DFT results

With r2SCAN, we obtain for V_Cr⁰ in β-CrHgO₄ (Cr-rich) a formation energy of 9.51 eV.

With HSE06, we obtain for Nb₂AcRb₃O₈ in P3̄m1 a calculated lowest direct bandgap of 5.79 eV, a calculated band gap including spin-orbit coupling of 5.74 eV and a calculated direct band gap with SOC of 5.78 eV.

Calculations on AlInSc₂N₄ in R3̄m with PET-OMAD-S (machine-learned potential) yield a softest optical mode frequency at q = 0 (negative if unstable) of 117.5 cm-1, a κl,avg (300 K) of 8.850 W/m-K, a lattice thermal conductivity perpendicular to the c axis at 300 K of 10.53 W/m-K, a c-axis phonon thermal conductivity κph at T = 300 K of 5.499 W/m-K and a κl,avg (300 K, no isotope scattering) of 8.856 W/m-K.

With r2SCAN, we obtain for Cd2OSe in I-42d a ratio of bulk to shear moduli (K/G) of 4.86, a longitudinal sound velocity vL of 3.94 km/s, a shear sound velocity of 1.58 km/s, an average sound velocity of 1.79 km/s, a Debye temperature of 192 K and a minimal lattice thermal conductivity (k_min) of 0.51 W/m-K.

Calculations on SnAu₂BaSeS₃ in P1 with r2SCAN (remark: signs depend on the cell's orientation) yield a second-order non-linear optical coefficient d22 of -20.4 pm/V, a second-order non-linear optical coefficient d33 of -9.54 pm/V, a second-order non-linear optical coefficient d11 of -8.39 pm/V, a second-order non-linear optical coefficient d12 of 8.09 pm/V, a second-order non-linear optical coefficient d13 of 6.98 pm/V and a second-order non-linear optical coefficient d23 of 6.32 pm/V.

With r2SCAN+rVV10, we obtain for LaSbS3 in P21/c a S 3p electron count per atom (filled states) of 4.7 and an occupied S 3p band center relative to the valence band maximum of -2.46 eV.

Calculations on valence-band holes in Ca₃Si₉B₃₆C in R3m with r2SCAN + spin-orbit coupling yield a Seebeck coefficient S at T = 900 K and doping concentration 1e+18 cm⁻³ of 694 μV K⁻¹, a Seebeck coefficient S at T = 900 K and doping concentration 1e+19 cm⁻³ of 496 μV K⁻¹, a Seebeck coefficient S at T = 900 K and doping concentration 1e+20 cm⁻³ of 299 μV K⁻¹ and a Seebeck coefficient S at T = 900 K and doping concentration 1e+21 cm⁻³ of 114 μV K⁻¹.

Calculations on Ca4TaN4 in P-1 (at 300 K) with r2SCAN yield a frequency at 50% cumulative lattice thermal conductivity for 100 nm grains of 72 cm-1 and a frequency at 90% cumulative lattice thermal conductivity for 100 nm grains of 201 cm-1.

Calculations on Ir₃NiMg₂Ge₄ in P4̄m2 with r2SCAN (remark: metallic, and in good metals electrons carry most of the heat) yield a ratio of bulk to shear moduli (K/G) of 4.16, a longitudinal sound velocity vL of 4.44 km/s, a shear sound velocity of 1.90 km/s, an average sound velocity of 2.14 km/s, a Debye temperature of 251 K and a minimal lattice thermal conductivity (k_min) of 0.71 W/m-K.

With r2SCAN+rVV10 with HSE06 band edges, we obtain for 1L HfSe₂ contacted by Mg(0001) (remark: this method failed a lab check: a barrier's change between two contacts, against spectra) a barrier height ΦBn of 0.20 eV and a barrier height ΦBp of 0.936 eV.

Calculations on GaYO₃ in C2/c (600 K) with r2SCAN yield a phonon frequency below which 50% of the heat is carried of 61 cm-1 and a phonon frequency below which 90% of the heat is carried of 202 cm-1.

Calculations on SrPd2Sn4 in Pnma with r2SCAN yield a volume of 23.2 A^3/atom.

Calculations on KBH₄ in P4₂/nmc (with r2SCAN cell and atomic positions) with diffusion Monte Carlo yield a cohesive energy of 3.21 eV per atom.

With evGW0@r2SCAN, we obtain for HIrS2 in Pmn21 a calculated Eg (direct) of 1.724 eV and a median photon energy of the optical transitions of 4.748 eV.

Calculations on Au₆Y₂La in Immm with r2SCAN yield a ρλ product along the least favorable axis of 26.2 ×10⁻¹⁶ Ω m².

With r2SCAN, we obtain for the (100) surface of GaAg₂SrSi in I4mm (6.7 Å thin film) a specific surface energy of 0.98 J m⁻².

With r2SCAN, we obtain for IrSn₃F₃ in R3̄c a net magnetic moment μ of 0.00 Bohr magnetons per atom.

Calculations on Al₄RhLa in Pmma with r2SCAN yield a DOS at the Fermi level of 0.22 per eV per atom.

Calculations on PtBa₄ in Pm3̄m with r2SCAN yield an avg. Bader vol. (Ba) of 53.0 Å³ and an avg. Bader vol. (Pt) of 47.2 Å³.

Calculations on half-Heusler CoVGe with CAM-B3LYP yield a calculated Eg of 4.11 eV.

With HSE06, we obtain for Ca₂PBr in R3̄m a calculated Eg of 2.30 eV.

Calculations on Ti₃Nb in I4/mmm with PET-OMAD-S (machine-learned potential) (remark: doubtful: it relaxed to a cell whose proportions differ from the given one's by over 8%) yield a softest optical mode frequency at q = 0 (negative if unstable) of 98.96 cm-1.

Calculations on the (110) surface of Pb3O2Se in Cmcm with r2SCAN yield a specific surface energy of 0.10 J m⁻².

Calculations on AuSbS₂ in P1̄ with r2SCAN+rVV10 yield a single-crystal elastic constant C45 of 1.9 GPa, a single-crystal elastic constant C46 of 10.7 GPa and a single-crystal elastic constant C56 of 6.8 GPa.